DFT results

At the r²SCAN with HSE06 band edges level, Pt2Si on 3C-SiC(001) (remark: this method failed its lab check) shows a barrier height ΦBn of 0.45 eV and a barrier height ΦBp of 1.77 eV. As measured, Pt2Si on SiC (α) has a Schottky barrier for electrons of 1.26 eV (n-type, polycrystalline silicide contact).